When Al2GaBNP3 (space group Amm2) is calculated with MACE-MPA-0 (machine-learned potential), the unit cell volume is 252.4 Å³ and the number of formula units Z is 2.

We ran DFT-PBE on Ir₂S₃ (space group No. 60) and found that its unit cell volume (20 atoms) is 320.2 Å³.

When WPtS4 (space group P2/m) is calculated with rVV10, the unit-cell volume (6 atoms) is 118.3 Å³.

When LaIr₂Zn₂ (space group No. 139) is calculated with DFT (r2SCAN), the unit-cell volume is 185.2 Å³ and the number of formula units Z is 2.

We ran DFT-PBE on GeSi₃C₃Sn (space group No. 8) and found that its cell volume is 225.4 Å³ and its number of formula units Z is 2.

We ran PET-MAD-S 1.6 (machine-learned potential) on SrIn₄ (space group No. 139) and found that its unit-cell volume (Z = 2) is 290.1 Å³ and its volume per atom is 29.01 Å³.

When ZrTiCo₂ (space group No. 131) is calculated with EAM (force field), the volume of the conventional unit cell is 240.7 Å³ and the number of formula units Z is 4.

We ran optB86b-vdW on Mn3Pt (space group Pm-3m) and found that its unit cell volume (Z = 1) is 47.21 Å³ and its volume per atom is 11.80 Å³.

We ran DFT (r2SCAN) on Na₂Nd₂TbTe₂Se₃ (space group No. 160) and found that its unit cell volume (hexagonal axes) is 864.0 Å³ and its number of formula units Z is 3.

When Mg₂Ni (space group No. 140) is calculated with TPSS, the unit cell volume (Z = 4) is 203.3 Å³ and the volume per atom is 16.94 Å³.

We ran SevenNet-0 (machine-learned potential) on Ba₃SrZr₂Nb₂O₁₂ (space group No. 107) and found that its cell volume V is 590.5 Å³ and its number of atoms in the cell is 40.

When YAuO₂ (space group No. 166) is calculated with hybrid DFT (HSE06), the unit cell volume (hexagonal axes, 12 atoms) is 197.5 Å³.